Calculated properties

With r2SCAN+rVV10, we obtain for SrBC₂ (C2/m, no. 12) a net magnetic moment of 0.00 μB per formula unit. Calculations on trigonal Fe<sub>9</sub>Al<sub>2</sub>Ga (P-3m1) with DFT-PBEsol (remark: another spin order may be lower) yield a net magnetic moment of 20.38 μB per formula unit.